Computed values

Task: estimate the r2SCAN+rVV10 result for a silver metasilicate (011)/lead selenide (110) stack.
Answer: work of separation 1.48 J/m², shortest distance across 2.41 Å and interface dipole 0.03 eV

Task: estimate the r2SCAN result for CaYCuAg (space group F-43m).
Answer: states at the Fermi level 0.76 per eV per atom